Calculated properties

- BaPdIn (P-62m): DFT-PBEsol conventional cell volume (9 atoms) 233.5 Å³
- Co3RuSi4Zr4 (P-1): r²SCAN+rVV10 conventional cell volume 179.3 Å³, number of formula units Z 1, volume per atom 14.94 Å³
- La2Pt3Ga2 (Cmcm): DFT-r2SCAN conventional cell volume (28 atoms) 595.0 Å³
- RbSrCdBr5 (C2/c): r²SCAN+rVV10 conventional cell volume (32 atoms) 1213 Å³, volume per atom 37.91 Å³
- CaP2Zn2 (P-3m1): PET-OMat-S (machine-learned potential) conventional cell volume (5 atoms) 97.00 Å³, volume per atom 19.40 Å³
- C5Si4Sn (Cm): GFN1-xTB (tight binding) conventional cell volume 232.0 Å³, number of atoms in the cell 20
- willemite-II Si3N4 (I-43d): DFT-PBEsol conventional cell volume 268.9 Å³, number of atoms in the cell 28, volume per atom 9.605 Å³
- CaGeSr2Te4 (P2/m): DFT-HSE06 conventional cell volume (Z = 1) 268.6 Å³
- Ca2MnN3 (C2/c): DFT-r2SCAN conventional cell volume 643.7 Å³, number of atoms in the cell 48
- rock-salt InN (Fm-3m): DFT-PBE conventional cell volume 103.7 Å³, number of atoms in the cell 8
- Au3CsSe2 (P-3m1): DFT-r2SCAN conventional cell volume (Z = 1) 188.9 Å³, volume per atom 31.48 Å³
- AsB4N2P (P3m1): r²SCAN-L conventional cell volume (8 atoms) 74.30 Å³
- AlNi2Sr (R-3m): DFT-r2SCAN conventional cell volume (hexagonal axes) 236.5 Å³, number of atoms in the cell 12, volume per atom 19.71 Å³
- Cd2Te3Zn (C2): PET-MAD-S 1.6+D3(BJ) (machine-learned potential) conventional cell volume (Z = 4) 771.9 Å³
- YAu2 (I4/mmm): MACE-MPA-0 (machine-learned potential) conventional cell volume 129.2 Å³, number of formula units Z 2, volume per atom 21.54 Å³
- InS2Sc (R-3m): r²SCAN+rVV10 conventional cell volume (hexagonal axes) 267.4 Å³, number of atoms in the cell 12
- NiSb2TbTm (P63mc): DFT-PBE conventional cell volume (Z = 2) 239.1 Å³, volume per atom 23.91 Å³
- As3Ga3InN (Amm2): GFN1-xTB (tight binding) conventional cell volume 340.9 Å³, number of formula units Z 2
- AgMg (Pm-3m): revPBE conventional cell volume (2 atoms) 38.46 Å³
- CoPd2Te2 (Ibam): DFT-r2SCAN conventional cell volume 367.0 Å³, number of formula units Z 4, volume per atom 18.35 Å³
- H4MnO2Br2 (C2/m): DFT-r2SCAN (remark: not the ground state) conventional cell volume (Z = 2) 264.8 Å³
- BaGa2GeTe5 (I4/mmm): DFT-r2SCAN conventional cell volume (36 atoms) 1186 Å³, volume per atom 32.95 Å³
- MgMo2Se7 (P21): r²SCAN+rVV10 conventional cell volume (Z = 8) 1869 Å³
- MnNbRh2 (P4/mmm): DFT-r2SCAN conventional cell volume (Z = 1) 59.16 Å³